Within r2SCAN, NbTi₅ [No. 189] is found to have a unit cell volume (6 atoms) of 105.0 Å³ and a volume per atom of 17.51 Å³.
LaIrAl6 [P4/mmm] was studied in PBEsol, where its unit cell volume equals 153.2 Å³, its number of formula units Z equals 1 and its volume per atom equals 19.16 Å³.
Within r2SCAN, NiCo₂Ta [No. 40] is found to have a unit cell volume of 191.7 Å³ and a number of formula units Z of 4.
Bi₂Mg₄N [No. 139] was studied in PET-OMat-S (machine-learned potential), where its unit cell volume (Z = 2) equals 293.8 Å³ and its volume per atom equals 20.98 Å³.
Pt3Te2 [R32] was studied in SCAN, where its unit cell volume (hexagonal axes, Z = 3) equals 307.6 Å³.
Within PET-OMat-S (machine-learned potential), Fe₅Si [No. 164] is found to have a unit cell volume of 66.83 Å³ and a number of atoms in the cell of 6.
Within r2SCAN, Hf₂La₂O₅S₂ [No. 139] is found to have a unit cell volume (Z = 2) of 390.9 Å³.
Within PBEsol, wurtzite GaP [P63mc] is found to have a unit cell volume of 80.39 Å³ and a number of atoms in the cell of 4.
Pb₂ZrBa₃O₉ [No. 123] was studied in PBE, where its unit cell volume (Z = 1) equals 238.9 Å³.
AuCN [No. 160] was studied in rev-vdW-DF2 (remark: doubtful: two programs disagree under rev-vdW-DF2), where its unit cell volume (hexagonal axes) equals 170.9 Å³ and its number of atoms in the cell equals 9.
Within r2SCAN+rVV10, TlLuS2 [R3m] is found to have a unit cell volume (hexagonal axes, 12 atoms) of 295.9 Å³ and a volume per atom of 24.66 Å³.
AlInAsSb [No. 25] was studied in PET-OMAD-S (machine-learned potential), where its unit cell volume (4 atoms) equals 113.8 Å³ and its volume per atom equals 28.44 Å³.